r²SCAN predicts that Ba2Cu6As3 (P-62m) has an energy above hull of 48 meV/atom, a cohesive energy of 3.76 eV/atom, a states at Fermi level of 0.16 per eV per atom, an unenhanced Sommerfeld coefficient of 4.3 mJ/(mol K²) and a density of 6.24 g/cm³.
r²SCAN predicts that NiPt2Cu4 (P1) has an energy above hull of 81 meV/atom, a cohesive energy of 4.58 eV/atom, a states at Fermi level of 0.59 per eV per atom, an unenhanced Sommerfeld coefficient of 9.80 mJ/(mol K²), a density of 13.24 g/cm³ and a formation energy with spin-orbit coupling of -0.063 eV/atom.
PBEsol+DMFT gives MgHfRhGa (F-43m) an electronic heat capacity coefficient γ of 5.448 mJ/(mol K²).
r²SCAN gives ZrTiMn (Imma) an energy above hull of 10 meV/atom, a cohesive energy of 4.61 eV/atom, a states at Fermi level of 0.99 per eV per atom, an unenhanced Sommerfeld coefficient of 6.96 mJ/(mol K²) and a density of 5.89 g/cm³.